Calculated properties

trigonal PbHgS2 (space group P3m1, trigonal) by rev-vdW-DF2 => unit cell volume (4 atoms) 122.0 Å³, volume per atom 30.51 Å³